ScTaB3 (Cmcm, No. 63)
functional: r2SCAN
elongation of the Wulff shape: 1.03
flatness of the equilibrium crystal shape: 1.02
⟨γ⟩_Wulff: 2.949 J/m²
energy of formation of a 5 nm nanocrystal: -0.638 eV per atom
sphericity of the Wulff shape: 0.93